Simulation summary

## Au3F12Li4 (space group Im-3, No. 204)
DFT (r2SCAN) results
cell volume V (Z = 2): 454.5 Å³

## O6PbSr2U (space group Fm-3m, No. 225)
SevenNet-l3i5 (machine-learned potential) results
cell volume V: 716.0 Å³
number of atoms in the cell: 40
volume per atom: 17.90 Å³